DFT results

According to DFT-PBEsol, MgZn$_{4}$Se$_{5}$ (R$\bar{3}$m) has a density of states within about 0.2 eV of the Fermi level of 0.275 states/eV per atom. According to TPSS, RuAl (P4$_{2}$/mmc) has a density of states within about 0.2 eV of the Fermi level of 1.079 states/eV per atom. At the BEEF-vdW level, CdBiP (C2) shows a density of states within about 0.2 eV of the Fermi level of 0.084 states/eV per atom. According to DFT (r2SCAN), MnPtCoNi5 (P4/mmm) has a density of states within about 0.2 eV of the Fermi level of 0.922 states/eV per atom, a spin polarisation near the Fermi level of -66.63 % and a largest spin moment on one atom of 3.662 μB.